{"formula": "orthorhombic holmium cobaltite", "sg": "#62", "xc": "r2SCANh", "volume of the conventional unit cell [Å³]": 200.0, "number of formula units Z": 4}
{"formula": "hexagonal Nb5TaN6", "sg": "#174", "xc": "MACE-MPA-0 (machine-learned potential)", "cell volume (12 atoms) [Å³]": 138.0, "volume per atom [Å³]": 11.50}
{"formula": "orthorhombic VNbTi2O8", "sg": "#44", "xc": "CHGNet 0.3.0 (machine-learned potential)", "cell volume (24 atoms) [Å³]": 268.6}
{"formula": "tetragonal VTaSi", "sg": "#129", "xc": "PET-OMat-S (machine-learned potential)", "cell volume [Å³]": 88.30, "number of atoms in the cell": 6}
{"formula": "Nb2MoAl9", "sg": "Fmmm", "xc": "DFT (PBEsol)", "unit cell volume [Å³]": 737.6, "number of formula units Z": 4}
{"formula": "trigonal GaRbGeBr6", "sg": "#149", "xc": "LAK", "conventional cell volume (Z = 1) [Å³]": 317.3}
{"formula": "tetragonal manganese disilicide", "sg": "#140", "xc": "PET-OMat-S (machine-learned potential)", "cell volume V (12 atoms) [Å³]": 151.7}
{"formula": "EuZnGeS4", "sg": "Fddd", "xc": "revPBE", "cell volume V [Å³]": 5419, "number of atoms in the cell": 224}
{"formula": "cubic HoLiRb2F6", "sg": "#225", "xc": "SevenNet-l3i5 (machine-learned potential)", "unit-cell volume [Å³]": 654.3, "number of formula units Z": 4, "volume per atom [Å³]": 16.36}
{"formula": "rhombohedral Cu2Fe7Sc3", "sg": "#166", "xc": "r2SCAN meta-GGA", "cell volume (hexagonal axes, 36 atoms) [Å³]": 514.1}
{"formula": "tetragonal SnZnO2", "sg": "#99", "xc": "PBE+D3(BJ)", "volume of the conventional unit cell [Å³]": 67.06, "number of formula units Z": 1}
{"formula": "tetragonal sodium bismuth sulfide", "sg": "#141", "xc": "DFT-LDA", "conventional cell volume (Z = 4) [Å³]": 355.6}